compound & method & remark & vibrational entropy at 300 K [k_B per atom] & E$_{ZPE}$ [meV per atom] \\
\hline
glassy Fe$_{0.64}$Ge$_{0.11}$B$_{0.25}$ & r2SCAN meta-GGA & a learned potential made the glass & 2.92 & 51.6 \\
glassy Fe$_{0.74}$Co$_{0.05}$Nb$_{0.02}$Cu$_{0.01}$B$_{0.18}$ & r2SCAN meta-GGA & a learned potential made the glass; some cells are partly ordered & 3.05 & 47.7 \\
In$_{0.11}$Ge$_{0.44}$Te$_{0.18}$Se$_{0.27}$ glass & r2SCAN+rVV10 & a learned potential made the glass & 5.09 & 24.1 \\
Zn$_{0.67}$W$_{0.2}$Ge$_{0.13}$O$_{1.53}$ glass & r2SCAN+rVV10 & a learned potential made the glass & 2.71 & 66.3 \\
SiCaO$_{x}$N$_{y}$ glass (Si:Ca = 86:14, O:N = 75:25) & r2SCAN+rVV10 & a learned potential made the glass & 1.65 & 102 \\
Ge$_{0.32}$Se$_{0.63}$S$_{0.05}$ glass & r2SCAN+rVV10 & a learned potential made the glass & 4.67 & 29.9 \\
Ge$_{0.35}$Te$_{0.17}$Se$_{0.48}$ glass & r2SCAN+rVV10 & a learned potential made the glass & 4.99 & 26.3 \\
Si–C glass (62 at.% Si and 38 at.% C, mass density 2.280 g cm⁻³) & r2SCAN+rVV10 & a learned potential made the glass & 1.64 & 86.8 \\
La$_{0.5}$Ti$_{0.5}$O$_{1.75}$ glass & r2SCAN+rVV10 & a learned potential made the glass & 2.60 & 63.8 \\
amorphous Si74N17O9 at 2.383 g/cm³ & r2SCAN+rVV10 & a learned potential made the glass & 2.04 & 76.9 \\
amorphous 54SiO$_{2}$-24.1B$_{2}$O$_{3}$-21.9Al$_{2}$O$_{3}$ (mol%) & r2SCAN+rVV10 & a learned potential made the glass & 1.67 & 108 \\
amorphous B55C33N12 at 3.109 g/cm³ & r2SCAN+rVV10 & a learned potential made the glass; the glass is under strong stress & 0.631 & 148 \\
Hf$_{0.89}$Ba$_{0.11}$O$_{1.89}$ glass & r2SCAN+rVV10 & a learned potential made the glass & 2.59 & 65.1 \\
Al$_{0.46}$Ta$_{0.38}$Hf$_{0.16}$O$_{1.96}$ glass & r2SCAN+rVV10 & a learned potential made the glass & 2.08 & 79.1 \\
glassy Mo$_{0.55}$Ni$_{0.17}$Ti$_{0.17}$Co$_{0.11}$ & r2SCAN meta-GGA & a learned potential made the glass; some cells are partly ordered & 3.85 & 33.0 \\
amorphous Ti67Nb27Ta6 oxide & r2SCAN+rVV10 & a learned potential made the glass & 2.16 & 73.7 \\
Hf$_{0.51}$Sr$_{0.3}$Zr$_{0.19}$O$_{1.7}$ glass & r2SCAN+rVV10 & a learned potential made the glass & 2.67 & 62.2 \\
Si-H glass (35 at.% H, balance Si, mass density 2.146 g cm⁻³) & r2SCAN+rVV10 & a learned potential made the glass & 1.86 & 113 \\
Ge$_{0.35}$Sb$_{0.32}$S$_{0.33}$ glass & r2SCAN+rVV10 & a learned potential made the glass & 4.49 & 30.8 \\
glassy Fe$_{0.46}$Co$_{0.13}$Ti$_{0.1}$B$_{0.31}$ & r2SCAN meta-GGA & a learned potential made the glass & 2.71 & 56.7 \\
LaLuO$_{x}$N$_{y}$ glass (La:Lu = 50:50, O:N = 87:13) & r2SCAN+rVV10 & a learned potential made the glass & 3.14 & 51.2 \\
Hf$_{0.59}$Al$_{0.34}$Ti$_{0.07}$O$_{1.83}$ glass & r2SCAN+rVV10 & a learned potential made the glass & 2.15 & 75.3 \\
HfLaO$_{x}$N$_{y}$ glass (Hf:La = 57:43, O:N = 61:39) & r2SCAN+rVV10 & a learned potential made the glass & 2.85 & 59.0 \\
Sn$_{0.45}$In$_{0.32}$Ga$_{0.23}$O$_{1.72}$ glass & r2SCAN+rVV10 & a learned potential made the glass & 2.44 & 66.9 \\
amorphous 62.1SiO$_{2}$-24.2La$_{2}$O$_{3}$-13.7ZrO$_{2}$ (mol%) & r2SCAN+rVV10 & a learned potential made the glass & 2.30 & 80.8 \\
HfSiO$_{x}$N$_{y}$ glass (Hf:Si = 75:25, O:N = 50:50) & r2SCAN+rVV10 & a learned potential made the glass & 2.26 & 77.6 \\
Si–B–C glass (5 at.% Si, 20 at.% B and 75 at.% C, mass density 2.945 g cm⁻³) & r2SCAN+rVV10 & a learned potential made the glass & 0.636 & 151 \\
SiCaO$_{x}$N$_{y}$ glass (Si:Ca = 81:19, O:N = 62:38) & r2SCAN+rVV10 & a learned potential made the glass; the cells have voids & 1.64 & 100 \\
amorphous Si94Sr6 oxynitride with 67% N & r2SCAN+rVV10 & a learned potential made the glass & 1.41 & 107 \\
C-H glass (47 at.% H, balance C, mass density 1.715 g cm⁻³) & r2SCAN+rVV10 & a learned potential made the glass & 0.642 & 235 \\
glassy Ni$_{0.44}$Pt$_{0.31}$B$_{0.18}$P$_{0.07}$ & r2SCAN meta-GGA & a learned potential made the glass & 3.70 & 41.7 \\
amorphous Sb43Ag7Se50 & r2SCAN+rVV10 & a learned potential made the glass & 5.56 & 20.8 \\